DFT results

Task: estimate the DFT-r2SCAN result for the rubidium strontium plutonium oxide Rb2SrPu2O7 [I4/mmm, #139].
Answer: ΔE to next VB (same spin) 0.00 eV

Task: estimate the DFT-r2SCAN result for the sodium calcium neptunium fluoride Na2CaNpF8 [I-4m2, #119].
Answer: ΔE to next VB (same spin) 0.00 eV and depth of the opposite-spin valence-band top below the VBM 2.62 eV

Q: What does DFT-r2SCAN give for copper trifluoride [R-3c, #167]?
A: The ΔE to next VB (same spin) is 0.00 eV.

Q: What does r2SCAN+U give for the calcium nickel oxide CaNi4O8 [R-3m, #166]?
A: The ΔE to next VB (same spin) is 0.13 eV.

Q: What does r2SCAN+U give for Fe3O2F4 [Pm]?
A: The ΔE to next VB (same spin) is 0.06 eV and the depth of the opposite-spin valence-band top below the VBM is 0.98 eV.

Task: estimate the r2SCAN+U result for LaMo(PO4)2 [P-3m1, #164].
Answer: ΔE to next VB (same spin) 0.15 eV

Task: estimate the DFT-r2SCAN result for Sr2CuGe2O7 [P-421m, #113].
Answer: ΔE to next VB (same spin) 0.00 eV

Task: estimate the r2SCAN+rVV10 result for the cesium uranium telluride CsUTe2 [P63/mmc, #194].
Answer: ΔE to next VB (same spin) 0.00 eV

Q: What does r2SCAN+U give for the magnesium manganese oxide MgMn4O8 [P-1, #2]?
A: The ΔE to next VB (same spin) is 1.29 eV.

Task: estimate the r2SCAN+U result for Co8O2(TeO6)(AsO4)2 [P21/c].
Answer: ΔE to next VB (same spin) 0.03 eV

Task: estimate the DFT-r2SCAN result for the indium gallium chromium selenide InGa2CrSe6 [C2/c, #15].
Answer: ΔE to next VB (same spin) 0.01 eV

Q: What does DFT-r2SCAN give for the copper magnesium fluoride CuMgF5 [P21/c, #14]?
A: The ΔE to next VB (same spin) is 0.00 eV.

Q: What does r2SCAN+U give for SrLaFeSnO6 [Pc, #7]?
A: The ΔE to next VB (same spin) is 0.00 eV.

Task: estimate the r2SCAN+U result for NaNi(SO4)2 [P-3].
Answer: ΔE to next VB (same spin) 0.09 eV

Q: What does DFT-r2SCAN give for the calcium neptunium oxide Ca3NpO6 [R-3, #148]?
A: The ΔE to next VB (same spin) is 0.80 eV and the depth of the opposite-spin valence-band top below the VBM is 0.01 eV.

Q: What does DFT-r2SCAN give for Sr6ZnIr2O12 [C2/m]?
A: The ΔE to next VB (same spin) is 0.00 eV.